We ran r2SCAN on the (001) surface plane of perovskite CaTiO₃ in #62 and found that its adsorption energy of whole H2 in r2SCAN is -0.08 eV.